DFT results

We ran r2SCAN+rVV10 on half-Heusler YPtSb(110) covered by monoclinic LaVO₄(001) and found that its work of separation is 1.34 J/m², its shortest distance across is 2.20 Å and its interface dipole is 0.35 eV.
When electron carriers in monoclinic Ag₂HgSiTe₂Se₂ in C2 is calculated with r2SCAN with spin–orbit coupling (remark: The undoped crystal's own electrons and holes change the coefficient by 10 μV/K or more up to 10¹⁹ per cm³ at 900 K, and the second set's often at heavier doping and lower temperature too. Those values hang on the gap, and on giving electrons and holes the same relaxation time. r2SCAN usually makes a gap too narrow. HSE06 gives these bands a gap of 0.88 eV), the highest power factor over relaxation time (with a coefficient of at least 100 microvolt per K, 300 K) is 1.5 ×10¹⁰ W/(m K² s).
We ran r2SCAN on MgHf2Co3 in P4/mmm and found that its states at the Fermi level is 0.50 per eV per atom.
When Cs3K2CuP2 in R-3m is calculated with r2SCAN+rVV10, the electrons per atom (filled shells, P 3p) is 4.7 and the band centre from the valence band top (filled shells, P 3p) is -1.00 eV.
When amorphous Ta-Ti-Bi-O (cation ratio Ta:Ti:Bi = 50:35:15) is calculated with r2SCAN with HSE06's shift (remark: a learned potential made the glass), the calculated Tauc gap is 4.15 eV and the refractive index at 633 nm is 2.271.
We ran r2SCAN with HSE06 band edges on a vacancy on the H sublattice in cubic Na₂PtH₆ in Fm-3m and found that its transition level above valence band (+1/0) is 2.33 eV, its transition level below conduction band (+1/0) is 2.28 eV, its transition level above valence band (0/-1) is 3.86 eV and its transition level below conduction band (0/-1) is 0.74 eV.
We ran r2SCAN on hexagonal YFe₃Ga₂ in P6/mmm and found that its calculated band gap is 0.00 eV.
When orthorhombic KBiHg₂F₈ in Pmmm is calculated with r2SCAN, the nearest neighbours (Hg–F) is 2.29 Å, the nearest neighbours (Bi–F) is 2.31 Å and the nearest neighbours (K–F) is 2.55 Å.
When La2NSeF in C2/m is calculated with M06-HF, the calculated smallest direct gap is 8.101 eV.
We ran r2SCAN on a neutral vacancy on the Tb sublattice in Heusler TbAu₂In (Tb-rich) and found that its defect formation energy is 3.03 eV.
When orthorhombic CoPa₂ZrS₅ in Cmc2₁ is calculated with r2SCAN, the states at the Fermi level is 0.39 per eV per atom.
We ran r2SCAN on tetragonal Ca₂Rh₂GeSi in P4mm (remark: metallic, and in good metals electrons carry most of the heat) and found that its bulk over shear modulus is 1.51, its longitudinal sound speed is 5.11 km/s, its transverse sound speed is 3.03 km/s, its mean sound speed is 3.36 km/s, its Debye temperature is 369 K and its minimum lattice thermal conductivity is 0.85 W/(m K).